Calculated properties

- GdN in Fm-3m: DFT-r2SCAN longitudinal sound speed 5.80 km/s, transverse sound speed 3.51 km/s, mean sound speed 3.88 km/s, Debye temperature 464 K, minimum lattice thermal conductivity 1.2 W/(m K)
- La6RuRhIn2 in R-3: DFT-r2SCAN (remark: metallic, and in good metals electrons carry most of the heat) longitudinal sound speed 3.29 km/s, transverse sound speed 1.53 km/s, mean sound speed 1.72 km/s, Debye temperature 161 K, minimum lattice thermal conductivity 0.35 W/(m K)